Calculated properties

GGA-PBEsol gives InGa2Al2P5 (I-4m2) (-1.5% biaxial strain parallel to (001)) a perpendicular strain ε⊥ along the (001) normal of 1.477 %.
r²SCAN predicts that CaTa6C3S6 (C2/m) has an E_f of -1.23 eV atom⁻¹.
r²SCAN gives ZnSeO4 (Pnma) a dE_g/dP of 24.9 meV/GPa, a computed derivative of the band gap with respect to ln V of -1.63 eV, a computed direct-gap volume deformation potential aV of -1.63 eV and a K of 65.4 GPa.
r²SCAN predicts that Ca2Cu5Zn5 (Pmmm) has an optical absorption per unit volume of a small spherical particle in water between 400 and 700 nm of 30 μm²/μm³ and an optical absorption per unit volume of a small spherical particle in water between 700 and 1350 nm of 2.3 μm²/μm³.